Calculated properties

CuIn3S4 in R3m
functional: r2SCAN
magnetic moment per formula unit: 0.00 μB

orthorhombic Ba2SiO4 in Pnma
functional: r2SCAN0
total magnetization: 0.00 μB per formula unit

HgCdZn(SH)S2Cl in P-1
functional: HSE06+D3
total spin moment: 0.00 μB per formula unit

CoNa2O3 in Fddd
functional: r2SCAN
net moment per formula unit: 0.00 μB

Cr3Fe3BP2 in P-62m
functional: r2SCAN
net magnetic moment: 0.00 μB/formula unit

IrInF6 in R-3
functional: r2SCAN
magnetic moment: 0.00 μB/formula unit

Zn4Se3S in I-42m
functional: r2SCAN+rVV10
net magnetic moment: 0.00 μB per formula unit

ZnAg2SiTe4 in I-42m
functional: r2SCAN+rVV10
net magnetic moment: 0.00 μB/formula unit

Cu4GeS2F4 in P4/mnc
functional: r2SCAN+rVV10
magnetic moment per formula unit: 0.00 μB

TiTaFeNi in F-43m
functional: BLYP
total spin moment: 0.28 μB/formula unit

VTbO3 in Pnma
functional: HSE06
remark: 4f moments left out
magnetic moment: 0.00 μB per formula unit

WY7Si8O28 in P1
functional: r2SCAN
remark: the magnetic order is undecided
total magnetic moment per formula unit: 3.00 Bohr magnetons